Cs2IBr8 (No. 2) by r2SCAN+rVV10 -> energy above hull 58 meV/atom, cohesive energy 2.12 eV/atom, states at Fermi level 0.11 per eV per atom, unenhanced Sommerfeld coefficient 3.0 mJ/(mol K²), density 4.06 g/cm³, formation energy with spin-orbit coupling -0.774 eV/atom
IrNi5 (No. 12), (100)-oriented surface, 15.0 Å film by PBEsol+DMFT -> electronic heat capacity coefficient γ 50.892 mJ/(mol K²)
Y3Sc4Pd4 (No. 71) by r2SCAN -> energy above hull 79 meV/atom, cohesive energy 4.71 eV/atom, states at Fermi level 0.96 per eV per atom, unenhanced Sommerfeld coefficient 24.9 mJ/(mol K²), density 5.90 g/cm³
Co2Al3 (P-3m1) by PBEsol+DMFT -> electronic heat capacity coefficient γ 13.620 mJ/(mol K²)
SrCuS2O6 (P21) by PET-OMat, harmonic, at constant volume, on a structure that the potential relaxed and DFT didn't -> harmonic heat capacity at 298 K by a learned potential 176 J/(mol K)
CuGa2 with Pt on 3 of 7 Cu sites and Pb on 3 of 14 Ga sites by r2SCAN (remark: it fails the test of stability) -> volume change on forming from the elements -4.41 %, heat of formation -0.155 eV/atom, energy above competing phases 0.16 eV/atom
CaRh2GeP (No. 107) by PBEsol+DMFT -> electronic heat capacity coefficient γ 6.980 mJ/(mol K²)
Sc2MgSn (No. 123) by r2SCAN -> energy above hull 40 meV/atom, cohesive energy 3.73 eV/atom, states at Fermi level 0.56 per eV per atom, unenhanced Sommerfeld coefficient 5.24 mJ/(mol K²), density 4.34 g/cm³, formation energy with spin-orbit coupling -0.473 eV/atom
Sr2La4P3O2 (No. 139) by r2SCAN+rVV10 -> energy above hull 77 meV/atom, cohesive energy 5.42 eV/atom, states at Fermi level 0.19 per eV per atom, unenhanced Sommerfeld coefficient 5.1 mJ/(mol K²), density 5.18 g/cm³
amorphous Si11As6Se83 by r2SCAN+rVV10 (remark: a learned potential made the glass) -> vibrational entropy at 300 K 4.96 k_B per atom, zero-point energy 29.7 meV/atom
Y2FeRh2Ir2B4 (No. 69) by r2SCAN -> energy above hull 63 meV/atom, cohesive energy 6.40 eV/atom, states at Fermi level 0.17 per eV per atom, unenhanced Sommerfeld coefficient 4.4 mJ/(mol K²), density 10.05 g/cm³, formation energy with spin-orbit coupling -0.685 eV/atom
CoIn2 (No. 140) by PBEsol+DMFT -> electronic heat capacity coefficient γ 6.147 mJ/(mol K²)
Sr2CuZnO2Se2 (No. 156) by r2SCAN -> energy above hull 53 meV/atom, cohesive energy 4.24 eV/atom, states at Fermi level 0.32 per eV per atom, unenhanced Sommerfeld coefficient 6.08 mJ/(mol K²), density 5.07 g/cm³
TiMnIrSn (No. 216) by r2SCAN -> isochoric heat capacity (50 K) 32.4 J/(mol K), isochoric heat capacity (100 K) 66.8 J/(mol K), isochoric heat capacity (200 K) 89.2 J/(mol K), isochoric heat capacity (298 K) 94.8 J/(mol K), isochoric heat capacity (600 K) 98.4 J/(mol K), isochoric heat capacity (1000 K) 99.2 J/(mol K)
Y3CoPd (C2/m) by r2SCAN -> energy above hull 96 meV/atom, cohesive energy 4.56 eV/atom, states at Fermi level 0.96 per eV per atom, unenhanced Sommerfeld coefficient 11.35 mJ/(mol K²), density 6.08 g/cm³
Mo6GaGe (No. 200) by r2SCAN -> mean linear thermal expansion coefficient at 300 K 6.271 10⁻⁶/K, mean Grüneisen parameter at 300 K 1.820, heat capacity at constant pressure at 300 K 188.88 J/(mol K), entropy at 298.15 K 226.72 J/(mol K)
Nd4Rh4Ge3 (No. 15) by r2SCAN -> energy above hull 0.0 meV/atom, states at Fermi level 0.43 per eV per atom, unenhanced Sommerfeld coefficient 11.1 mJ/(mol K²), density 8.85 g/cm³
Cs4KMn3Br12 (Im-3m) by r2SCAN+U+rVV10 -> energy above hull 36 meV/atom, states at Fermi level 0.32 per eV per atom, unenhanced Sommerfeld coefficient 15.2 mJ/(mol K²), density 4.26 g/cm³
VFeMo6B8 (Cm) by PBEsol+DMFT -> electronic heat capacity coefficient γ 36.35 mJ/(mol K²)
Pu2H3Cl (P-3m1) by r2SCAN -> energy above hull 58 meV/atom, cohesive energy 3.46 eV/atom, states at Fermi level 0.57 per eV per atom, unenhanced Sommerfeld coefficient 8.10 mJ/(mol K²), density 9.87 g/cm³, formation energy with spin-orbit coupling -0.936 eV/atom
Ag9In4 alloyed with Au at 7 of 36 Ag positions and Bi at 3 of 16 In positions by r2SCAN (remark: it fails the test of stability) -> volume change on forming from the elements -6.13 %, heat of formation -0.0602 eV/atom, energy above competing phases 0.057 eV/atom
K4CdBi2 (No. 166) by PBEsol -> lowest optical phonon at the zone centre (negative if imaginary) 20.12 cm⁻¹, mean linear thermal expansion coefficient at 300 K 27.66 10⁻⁶/K, thermal expansion coefficient across the c axis at 300 K 36.30 10⁻⁶/K, thermal expansion coefficient along the c axis at 300 K 10.39 10⁻⁶/K, mean Grüneisen parameter at 300 K 1.101, heat capacity at constant pressure at 300 K 176.82 J/(mol K)
Sc2MgHfAs4 (No. 10) by r2SCAN -> energy above hull 26 meV/atom, cohesive energy 4.70 eV/atom, states at Fermi level 0.12 per eV per atom, unenhanced Sommerfeld coefficient 2.24 mJ/(mol K²), density 6.02 g/cm³, formation energy with spin-orbit coupling -1.247 eV/atom
Co–B glass (78 at.% Co and 22 at.% B) by r2SCAN (remark: a learned potential made the glass) -> vibrational entropy at 300 K 2.99 k_B per atom, zero-point energy 49.5 meV/atom